Computed values

Formula, Symmetry, Theory, Remark, Result
calcium nitride fluoride, "Fd-3m, cubic", HSE06, -, unit cell volume 989.8 Å³; number of formula units Z 16; volume per atom 15.47 Å³
Ga2 N3 Sc1 Zr6, "C2/m, monoclinic", r2SCAN+D3(BJ)-ATM, -, unit cell volume (Z = 2) 397.2 Å³; volume per atom 16.55 Å³
Ba2 Br2 O1, "Ibam, orthorhombic", r2SCAN+rVV10, -, unit cell volume (Z = 4) 619.0 Å³; volume per atom 30.95 Å³
Ge1 In2 S1, "Pmn2_1, orthorhombic", PET-OMat-S+D3(BJ) (machine-learned potential), -, unit cell volume 223.9 Å³; number of atoms in the cell 8
Ta4CoFe3, P4/mmm, r2SCAN, -, unit cell volume 115.0 Å³; number of atoms in the cell 8
Cd3 Hg1 Se4, "P-43m, cubic", r2SCAN+rVV10, -, unit cell volume 228.3 Å³; number of formula units Z 1
Ge4Se3S, P-1, r2SCAN+rVV10, -, unit cell volume (16 atoms) 368.5 Å³
Hf1 N4 Ti2 V1, "I4/mmm, tetragonal", N12, not the ground state; doubtful, unit cell volume 153.2 Å³; number of atoms in the cell 16; volume per atom 9.573 Å³